Simulation summary

According to r2SCAN, alpha-BLiO2 has a field gradient Vzz (Li) of -0.086 ×10²¹ V/m², a field gradient's asymmetry (Li) of 0.97, a quadrupole coupling size (Li) of 0.083 MHz, a highest NQR line (Li) of 0.047 MHz, a field gradient Vzz (B) of 2.57 ×10²¹ V/m² and a field gradient's asymmetry (B) of 0.55. At the r2SCAN level, YAlGe (I4/mmm) shows a field gradient Vzz (Ge) of 2.21 ×10²¹ V/m², a field gradient's asymmetry (Ge) of 0.00, a quadrupole coupling size (Ge) of 10.5 MHz and a highest NQR line (Ge) of 1.75 MHz. According to r2SCAN+rVV10, orthorhombic Br2ILi2Na (Cmc2_1, orthorhombic) has a field gradient Vzz (Br) of -2.55 ×10²¹ V/m², a field gradient's asymmetry (Br) of 0.59, a quadrupole coupling size (Br) of 19.0 MHz and a highest NQR line (Br) of 10.1 MHz. According to r2SCAN+rVV10, monoclinic C8H12N2O6 (P2_1/c, monoclinic) has a field gradient Vzz (N) of -6.98 ×10²¹ V/m², a field gradient's asymmetry (N) of 0.50, a quadrupole coupling size (N) of 3.45 MHz and a highest NQR line (N) of 3.02 MHz. At the r2SCAN level, tetragonal Ir2Sn2Sr (I4/mmm, tetragonal) shows a field gradient Vzz (Sr) of 7.87 ×10²¹ V/m², a field gradient's asymmetry (Sr) of 0.00, a quadrupole coupling size (Sr) of 58.0 MHz, a highest NQR line (Sr) of 9.67 MHz, a field gradient Vzz (Sn) of -2.93 ×10²¹ V/m² and a field gradient's asymmetry (Sn) of 0.00. At the r2SCAN level, tetragonal As2NiRhSr (I-4m2, tetragonal) shows a field gradient Vzz (Sr) of -1.66 ×10²¹ V/m², a field gradient's asymmetry (Sr) of 0.00, a quadrupole coupling size (Sr) of 12.3 MHz, a highest NQR line (Sr) of 2.05 MHz, a field gradient Vzz (Ni) of 1.73 ×10²¹ V/m² and a field gradient's asymmetry (Ni) of 0.00. According to r2SCAN+rVV10, BaZrBr6 (C2/m) has a field gradient Vzz (Ba) of -8.56 ×10²¹ V/m², a field gradient's asymmetry (Ba) of 0.29, a quadrupole coupling size (Ba) of 48.9 MHz, a highest NQR line (Ba) of 24.8 MHz, a field gradient Vzz (Zr) of 0.36 ×10²¹ V/m² and a field gradient's asymmetry (Zr) of 0.75. At the r2SCAN level, CaNbRu (P4/nmm) shows a field gradient Vzz (Ca) of -0.35 ×10²¹ V/m², a field gradient's asymmetry (Ca) of 0.00, a quadrupole coupling size (Ca) of 0.344 MHz, a highest NQR line (Ca) of 0.074 MHz, a field gradient Vzz (Nb) of 7.47 ×10²¹ V/m² and a field gradient's asymmetry (Nb) of 0.00. At the r2SCAN level, hexagonal C2GaPTi4 (P-6m2, hexagonal) shows a field gradient Vzz (P) of -3.54 ×10²¹ V/m² and a field gradient's asymmetry (P) of 0.00. At the r2SCAN level, MnCoIr2 (I-4m2) shows a field gradient Vzz (Mn) of -0.79 ×10²¹ V/m², a quadrupole coupling size (Mn) of 6.34 MHz and a highest NQR line (Mn) of 1.82 MHz. According to r2SCAN, rhombohedral Ir2La6PdRu (R3, rhombohedral) has a field gradient Vzz (Ru) of -5.45 ×10²¹ V/m², a field gradient's asymmetry (Ru) of 0.00, a quadrupole coupling size (Ru) of 60.7 MHz, a highest NQR line (Ru) of 18.2 MHz, a field gradient Vzz (Pd) of -6.98 ×10²¹ V/m² and a field gradient's asymmetry (Pd) of 0.00. According to r2SCAN+rVV10, orthorhombic AlCs2NaP2 (Ibam, orthorhombic) has a field gradient Vzz (Cs) of -4.69 ×10²¹ V/m², a field gradient's asymmetry (Cs) of 0.52, a quadrupole coupling size (Cs) of 0.389 MHz, a highest NQR line (Cs) of 0.081 MHz, a field gradient Vzz (Na) of 1.38 ×10²¹ V/m² and a field gradient's asymmetry (Na) of 0.65. At the r2SCAN level, rhombohedral Ga2P2Sr (R-3m, rhombohedral) shows a field gradient Vzz (Sr) of -0.83 ×10²¹ V/m², a field gradient's asymmetry (Sr) of 0.00, a quadrupole coupling size (Sr) of 6.10 MHz, a highest NQR line (Sr) of 1.02 MHz, a field gradient Vzz (Ga) of -6.54 ×10²¹ V/m² and a field gradient's asymmetry (Ga) of 0.00. At the r2SCAN+rVV10 level, tetragonal NdSbTe (P4/nmm, tetragonal) shows a field gradient Vzz (Sb) of -44.7 ×10²¹ V/m², a field gradient's asymmetry (Sb) of 0.00, a quadrupole coupling size (Sb) of 587 MHz and a highest NQR line (Sb) of 176 MHz. At the r2SCAN level, KRhPaS3 (Cmcm) shows a field gradient Vzz (K) of 0.99 ×10²¹ V/m², a field gradient's asymmetry (K) of 0.54, a quadrupole coupling size (K) of 1.44 MHz, a highest NQR line (K) of 0.756 MHz, a field gradient Vzz (Rh) of -13.1 ×10²¹ V/m² and a field gradient's asymmetry (Rh) of 0.75. According to r2SCAN, tetragonal Be12Co (I4/mmm, tetragonal) has a field gradient Vzz (Co) of 0.39 ×10²¹ V/m², a field gradient's asymmetry (Co) of 0.00, a quadrupole coupling size (Co) of 3.98 MHz and a highest NQR line (Co) of 0.853 MHz.